We ran PBEsol on monoclinic Zr2PtNi (P2_1/m) and found that its unit cell volume is 140.1 Å³ and its number of atoms in the cell is 8. When monoclinic Cs3Ag2GaS4 (P2_1/c) is calculated with r²SCAN+rVV10, the unit cell volume (Z = 4) is 1301 Å³. When orthorhombic La2Ga2Ge (Cmcm) is calculated with r2SCAN, the unit cell volume (Z = 4) is 500.8 Å³. When orthorhombic TaNbAs2 (Imm2) is calculated with LDA, the unit cell volume (8 atoms) is 135.5 Å³. We ran r2SCAN on Pr3Tm (Pm-3m) and found that its unit cell volume (Z = 1) is 138.8 Å³. We ran PBE+D3(BJ) on In5PAs4 (I-4) and found that its unit cell volume (20 atoms) is 564.6 Å³ and its volume per atom is 28.23 Å³. We ran PBE on CuAu-ordered Ga2AsSb and found that its unit cell volume is 107.7 Å³ and its number of formula units Z is 1. We ran LAK on n = 2 Ruddlesden–Popper Sr3Ti2O7 and found that its unit cell volume (24 atoms) is 316.8 Å³. We ran PET-OMat-S (machine-learned potential) on tetragonal Nd2VCrO6 (P4/mmm) and found that its unit cell volume is 120.0 Å³ and its number of formula units Z is 1. When monoclinic BaCa4O5 (C2/m) is calculated with rigid-ion Morse (force field), the unit cell volume is 297.4 Å³ and the number of formula units Z is 2. We ran MACE-MPA-0 (machine-learned potential) on monoclinic Pb3Te2Br2 (C2/m) and found that its unit cell volume is 558.1 Å³, its number of atoms in the cell is 14 and its volume per atom is 39.87 Å³. When CuAu-I-type MnPd is calculated with MACE-MPA-0 (machine-learned potential) (remark: not the ground state; doubtful: it relaxed to a cell whose proportions differ from the given one's by over 8%), the unit cell volume (2 atoms) is 30.39 Å³ and the volume per atom is 15.20 Å³. When monoclinic Cs3Mn2O4 (P2_1/c) is calculated with r²SCAN+U, the unit cell volume (72 atoms) is 1554 Å³. When rhombohedral Y6BiO12 (R-3) is calculated with r2SCAN, the unit cell volume (hexagonal axes) is 794.6 Å³ and the number of atoms in the cell is 57. When Mg3PdGa2Al3 (P-62m) is calculated with r²SCAN+SOC, the unit cell volume (9 atoms) is 159.6 Å³ and the volume per atom is 17.73 Å³. We ran PBE on orthorhombic CoNi3Si8 (Cmmm) and found that its unit cell volume is 318.8 Å³ and its number of formula units Z is 2.